DFT results

## Al2SrGe2O8 (P-3, no. 147)
rigid-ion Morse (force field) results
cell volume (Z = 1): 187.1 Å³

## YB4 (P4/mbm)
BEEF-vdW results
volume of the conventional unit cell (20 atoms): 202.8 Å³

## FeZrSi (Pnma, no. 62)
GGA-PBEsol results
conventional cell volume (12 atoms): 173.4 Å³
volume per atom: 14.45 Å³

## Sn2Cs2Se5 (I-42m, no. 121)
r2SCAN+rVV10 results
cell volume (36 atoms): 1404 Å³

## Sc2O3 (scandium oxide) (R-3c, no. 167)
GGA-PBEsol results
cell volume V (hexagonal axes): 347.2 Å³
number of atoms in the cell: 30
volume per atom: 11.57 Å³

## W2Ni2AgAu (Imma)
GGA-PBEsol results
unit-cell volume: 342.1 Å³
number of atoms in the cell: 24
volume per atom: 14.25 Å³

## In3GaTe2SeS (Cm)
rVV10 results
unit cell volume (16 atoms): 518.3 Å³

## VBa2N3 (Cmce, no. 64)
r²SCAN results
volume of the conventional unit cell (Z = 8): 885.6 Å³
volume per atom: 18.45 Å³

## MoTa2Si6 (C222, no. 21)
r²SCAN results
unit cell volume: 253.3 Å³
number of atoms in the cell: 18

## Ir3Zr2Mg (P4/mmm, no. 123)
r²SCAN results
unit cell volume (Z = 1): 102.0 Å³
volume per atom: 17.00 Å³

## Al8P4As3Sb (P3m1)
SevenNet-0 (machine-learned potential) results
unit cell volume (16 atoms): 364.2 Å³

## Sn2PbBaF8 (Imm2, no. 44)
GGA-PBEsol results
volume of the conventional unit cell (Z = 2): 429.2 Å³

## LaCaNSe (R3m, no. 160)
r²SCAN results
unit cell volume (hexagonal axes): 263.5 Å³
number of atoms in the cell: 12
volume per atom: 21.96 Å³

## CuPH4 (Cmmm, no. 65)
LDA results
cell volume V: 92.88 Å³
number of atoms in the cell: 12
volume per atom: 7.740 Å³

## YMgNa3Se4 (P-43m, no. 215)
PET-OMat-S (machine-learned potential) results
unit cell volume (9 atoms): 264.3 Å³

## MnCrSb2 (P-3m1, no. 164)
SevenNet-l3i5 (machine-learned potential) results
unit cell volume: 81.06 Å³
number of formula units Z: 1

## Sn2BaTe3 (P-3m1, no. 164)
TPSS results
cell volume: 218.0 Å³
number of formula units Z: 1

## MgBaAsBr (P4/nmm, no. 129)
MACE-MPA-0 (machine-learned potential) results
conventional cell volume: 242.8 Å³
number of atoms in the cell: 8

## AgBSi (P6_3/mmc, no. 194)
GGA-PBEsol results
unit cell volume (6 atoms): 82.51 Å³

## Nb2TaSe6H3 (Cm, no. 8)
HSE06+D3 results
unit cell volume (24 atoms): 400.0 Å³

## CoLaSi2 (Cmcm, no. 63)
r²SCAN results
conventional cell volume: 286.1 Å³
number of atoms in the cell: 16

## InSe (indium monoselenide) (I4/mmm, no. 139)
MS0 results
cell volume V (8 atoms): 200.1 Å³
volume per atom: 25.01 Å³

## TiMnI2Cl2 (C2/c, no. 15)
r2SCAN+U+rVV10 results
volume of the conventional unit cell (Z = 4): 702.0 Å³

## Pd2HgS3 (P-3m1, no. 164)
r²SCAN results
unit cell volume (Z = 2): 228.6 Å³